Computed values

Compound  Symmetry  Functional  Result
YHfFe4  F-43m  r2SCAN meta-GGA  largest atom-resolved magnetic moment 2.53 μ_B; magnetization 0.88 T; abs((N_↑ − N_↓)/(N_↑ + N_↓)) at E_F 0.0 %
RbLaEuF6  P3  r²SCAN+U, with Eu²⁺ and U = 5 eV  position of the lowest unoccupied 4f level (r2SCAN+U) 15.5 eV; highest filled 4f level in r2SCAN+U 4.4 eV